We ran r²SCAN+rVV10 on Os1 Se2 (C2/m) and found that its average net Bader charge per Os atom is 0.49 e and its average net Bader charge per Se atom is -0.24 e. When Al4 As1 P2 Sb1 (Amm2) is calculated with r2SCAN meta-GGA, the lowest zone-centre optic mode frequency (negative when imaginary) is 64.71 cm^-1, the orientation-averaged phonon thermal conductivity at 300 K is 41.13 W m⁻¹ K⁻¹ and the orientation-averaged phonon thermal conductivity at 300 K for isotopically pure material is 41.91 W m⁻¹ K⁻¹. When LaMg5Ga3 (Cmcm) is calculated with r2SCAN meta-GGA, the volume is 22.6 Å³/atom. When CB electrons in Ag1 Ge1 O5 Sb1 (C2/c) is calculated with HSE06 with spin–orbit coupling, the 900 K Seebeck coefficient when doped to 1e+18 carriers per cubic centimeter is -489 μV/K, the 900 K Seebeck coefficient when doped to 1e+19 carriers per cubic centimeter is -294 μV/K and the 900 K Seebeck coefficient when doped to 1e+20 carriers per cubic centimeter is -122 μV/K. We ran r2SCAN meta-GGA on Al7 Ni5 Y1 (Imm2) and found that its imaginary part of the dielectric constant due to interband transitions at 3 eV is 15 and its imaginary part of the dielectric constant due to interband transitions at 5 eV is 11. We ran r2SCAN meta-GGA on LaNiSb3 (Pbcm) and found that its plasma energy is 3.19 eV, its √⟨v_F²⟩ is 6.47 ×10⁵ m/s, its ρλ is 36.0 ×10⁻¹⁶ Ω m², its minimum plasma energy ħω_p is 0.71 eV, its ω_p,max is 3.91 eV and its ρλ product along the best axis is 24.0 ×10⁻¹⁶ Ω m². When Cl6 Cr1 Sr2 (P2_1/c) is calculated with r²SCAN+U+rVV10 shifted to the HSE06 gap, the RI at 589 nm (vibration direction 5° from a) is 1.76, the RI at 589 nm (along b) is 1.77 and the refractive index at 589 nm for light polarized nearly perpendicular to the ab plane is 1.78. We ran r²SCAN+rVV10 on a (101) slab of As2 O1 Sr4 (I4/mmm) (SrO-terminated, with Sr beneath and, on the other side, Sr-terminated, with As beneath) and found that its mean specific surface energy is 0.77 J m-2, its unoccupied surface-state position below the conduction band edge is 0.37 eV and its mean surface stress (f_xx + f_yy)/2 (tension positive) is 0.4 N/m. When S6 Sr2 U1 V1 (P-1) is calculated with r2SCAN meta-GGA, the energy separation between the spin-up and spin-down valence band maxima is 0.61 eV and the CBM offset between the two spin channels is 0.92 eV. When Au4 Pd3 Ti2 (C2/m) is calculated with r2SCAN meta-GGA, the bulk modulus B_0 is 177 GPa. We ran r²SCAN+rVV10 with HSE06 band edges on Ir(001) on PbWO4(101) (scheelite structure) and found that its Φ_Bn is 2.49 eV. We ran r2SCAN meta-GGA on Ba2Mg3Ga2 (C2/m) and found that its unscreened Drude plasma energy is 3.32 eV, its minimum Drude plasma frequency over polarization directions is 2.27 eV, its position of the lowest plasmon resonance is 9.85 eV, its solar absorptance of an opaque sample is 45 %, its light transmittance τ_v of a 10 nm layer is 24 % and its spectral width of the hyperbolic regime is 0.00 eV. When As2 Ce1 K2 O6 (P-3m1) is calculated with r2SCAN meta-GGA, the average net Bader charge per K atom is 0.85 e, the average net Bader charge per Ce atom is 2.44 e, the average net Bader charge per As atom is 1.72 e and the average net Bader charge per O atom is -1.26 e. When Am1 C1 Cl1 N2 (P2_1/m) is calculated with r2SCAN meta-GGA, the main component V_zz of the EFG tensor at C is -4.07 ×10²¹ V/m², the asymmetry parameter of the electric field gradient at C is 0.23, the main component V_zz of the EFG tensor at Cl is 2.75 ×10²¹ V/m², the asymmetry parameter of the electric field gradient at Cl is 0.93, the absolute value of eQV_zz/h at the chlorine nucleus is 5.43 MHz and the max. NQR freq. (Cl) is 3.08 MHz. When Al1 Mg2 Zn1 (Amm2) is calculated with r2SCAN meta-GGA, the imaginary part of the dielectric constant due to interband transitions at 0.5 eV is 43, the imaginary part of the dielectric constant due to interband transitions at 0.75 eV is 28, the imaginary part of the dielectric constant due to interband transitions at 1 eV is 32, the imaginary part of the dielectric constant due to interband transitions at 1.25 eV is 55, the imaginary part of the dielectric constant due to interband transitions at 1.5 eV is 47 and the imaginary part of the dielectric constant due to interband transitions at 2 eV is 32. When Mo1 Nb1 Ru1 V1 (P4mm) is calculated with r2SCAN meta-GGA, the volume is 15.1 Å³/atom. We ran PBEsol+DMFT at 600 K with a fixed double counting, paramagnetic on Ni2Pd3 (R-3m) (double counting: fixed, bands: pbesol, kelvin: 600) and found that its DMFT bandgap E_g in the PM phase is 0.0 eV, its DFT+DMFT mass enhancement factor is 2.11, its Sommerfeld coefficient γ per formula unit from DMFT is 66.1 mJ/(mol K²), its maximum single-axis long-lived local moment of the paramagnetic phase from DMFT is 0.62 μ_B and its highest DMFT-calculated instantaneous local moment along the quantization axis is 1.08 μ_B. When amorphous Ge38Sb23Se39 is calculated with r²SCAN+rVV10 (remark: a learned potential made the glass), the ρ is 5.08 g/cm³. We ran r2SCAN meta-GGA on Na4PaF10 (P4/m) and found that its E(VB) − E(VB−1) in the spin channel of the valence-band maximum is 0.00 eV. We ran r²SCAN+rVV10 on Ce2 Rb3 S6 Th1 (C2/m) and found that its average net Bader charge per Rb atom is 0.78 e, its average net Bader charge per Ce atom is 1.80 e, its average net Bader charge per Th atom is 2.29 e and its average net Bader charge per S atom is -1.37 e. We ran r²SCAN+rVV10 with HSE06 band edges on Re(0001) in contact with Sr-terminated orthorhombic perovskite-structured SrHfO3(101) and found that its Φ_Bn is 2.51 eV. We ran r2SCAN meta-GGA on NbMoGa (I4mm) and found that its bulk modulus B_0 is 192 GPa. We ran r2SCAN meta-GGA on Mn1 Pt6 Sb1 (P4/mmm) and found that its ρλ product along the least favorable axis is 50.6 ×10⁻¹⁶ Ω m². We ran DFT (PBEsol) on RhCu2Al4 (Cmmm) and found that its density of electronic states g(E) within roughly 0.2 eV on either side of the Fermi level is 0.248 states/eV per atom, its polycrystalline shear modulus in the Voigt-Reuss-Hill approximation is 85.48 GPa, its polycrystalline Young's modulus (Hill) is 212.9 GPa, its isotropic Poisson ratio (VRH) is 0.245, its polycrystalline P-wave velocity is 6.694 km s⁻¹ and its shear sound speed (polycrystalline) is 3.888 km s⁻¹. We ran r2SCAN meta-GGA on Pt5 Ru1 Ti2 (Pbam) and found that its second-order elastic constant C44 is 166 GPa, its second-order elastic constant C55 is 167 GPa and its second-order elastic constant C66 is 107 GPa. We ran a photodiode's simulation (drift-diffusion, with HSE06's gap and carriers and r²SCAN+rVV10's spectrum) on Mg1 Sb2 Se4 (R-3m) and found that its photodiode f_3dB is 7.08 GHz, its efficiency-bandwidth product is 7.08 GHz, its saturation photocurrent per unit area is 1991.3 A/cm² and its photodiode quantum efficiency (QE) at 850 nm is 100 %. When Ho2 Na3 Sc1 Se6 (C2/m) is calculated with r²SCAN+rVV10, the energy offset between the first and second valence bands is 0.00 eV. We ran r²SCAN0 on K3B6O10Br (R3m) and found that its length of lattice vector a is 10.063 Å and its lattice parameter c is 8.826 Å. Experiment gives K3B6O10Br (R3m) a = 10.115, c = 8.859 Å (single crystal). We ran r²SCAN+rVV10 on Ba2 Bi2 In2 Sb1 (C2/m) and found that its density of electronic states at ε_F is 0.29 per eV per atom. We ran r2SCAN meta-GGA on Al5 Sr4 (P6_3/mmc) and found that its volume-normalised absorption cross-section of a small spherical particle in water over 400–700 nm is 19 μm²/μm³ and its volume-normalised absorption cross-section of a small spherical particle in water over 700–1350 nm is 5.6 μm²/μm³. When O3 Si1 Zn1 (Pbca) is calculated with r2SCAN meta-GGA, the second-order elastic constant C44 is 59.1 GPa, the second-order elastic constant C55 is 53.2 GPa and the second-order elastic constant C66 is 44.2 GPa. We ran r2SCAN meta-GGA on Ga4 Pt2 Zn1 (R-3m) and found that its main component V_zz of the EFG tensor at Zn is -11.7 ×10²¹ V/m², its asymmetry parameter of the electric field gradient at Zn is 0.00, its absolute value of eQV_zz/h at the zinc nucleus is 34.6 MHz and its max. NQR freq. (Zn) is 10.4 MHz.